## FeBiCl [Pmn21]
GGA-PBE results
remark: another spin order may be lower
total magnetic moment: 2.44 μB per formula unit

## In3VO6 [Ia-3]
r2SCAN+U results
total magnetic moment: 0.00 μB per formula unit

## MgZnO2 [P-6m2]
r²SCAN results
total magnetic moment: 0.00 μB per formula unit

## Ti2Si5 [Pmma]
r²SCAN results
total magnetic moment: 0.00 μB per formula unit

## Hf2NbSb2 [I4/mmm]
r²SCAN results
total magnetic moment: 0.00 μB per formula unit

## Nb2Sb4O11 [P-1]
r²SCAN results
total magnetic moment: 0.00 μB per formula unit

## WCo4Pt [F-43m]
HSE results
remark: another spin order may be lower
total magnetic moment: 5.76 μB per formula unit

## Au2O(SeO3)2 [Pba2]
HSE06+D3 results
total magnetic moment: 0.00 μB per formula unit

## wurtzite InSb [P63mc]
HSE results
total magnetic moment: 0.00 μB per formula unit

## Ti4O [Pm-3m]
r²SCAN results
total magnetic moment: 0.00 μB per formula unit

## Sc3N2 [R-3m]
r²SCAN results
total magnetic moment: 0.00 μB per formula unit

## PrIrSi [P4/nmm]
HISS results
remark: other calculations of this phase find no net moment
total magnetic moment: 2.24 μB per formula unit